{"compound": "Ga2O5Ti", "space_group": "P2_1, monoclinic", "system": "hole carriers", "method": "r2SCAN+SOC", "Seebeck coefficient at 900 K (doping 1e+18 per cm³) [μV/K]": 801, "Seebeck coefficient at 900 K (doping 1e+19 per cm³) [μV/K]": 602, "Seebeck coefficient at 900 K (doping 1e+20 per cm³) [μV/K]": 405, "Seebeck coefficient at 900 K (doping 1e+21 per cm³) [μV/K]": 218}
{"compound": "Ge2Sb2TaZr", "space_group": "P4mm, tetragonal", "method": "DFT-r2SCAN", "permittivity at 633 nm (ε1)": 20, "permittivity at 633 nm (ε2)": 19}
{"compound": "IrRe2Ru", "space_group": "P-6m2, hexagonal", "method": "DFT-r2SCAN", "volume [Å³ per atom]": 14}
{"compound": "Ag2SnTe3", "space_group": "Cc, monoclinic", "method": "r2SCAN+rVV10", "energy of formation [eV per atom]": -0.1}
{"compound": "AgInSSe2Sr", "space_group": "Cmcm, orthorhombic", "method": "evGW@r2SCAN", "computed band gap [eV]": 1.1}
{"compound": "Ba3In(BO3)3", "space_group": "R-3", "system": "electrons", "method": "HSE06+SOC", "highest power factor over relaxation time (300 K) [×10¹⁰ W/(m K² s)]": 3.2, "highest power factor over relaxation time (600 K) [×10¹⁰ W/(m K² s)]": 8.2, "highest power factor over relaxation time (900 K) [×10¹⁰ W/(m K² s)]": 13}
{"compound": "film of orthorhombic MgTi2O5 (001) on cubic SrTiO3 (100)", "method": "r2SCAN+rVV10 with HSE06 band edges", "valence offset (film less substrate) [eV]": -0.437, "conduction offset (film less substrate) [eV]": 0.678}
{"compound": "Mg5STe4", "space_group": "R3m", "method": "DFT-r2SCAN", "lowest optical phonon at the zone centre (negative if imaginary) [cm⁻¹]": 28.66}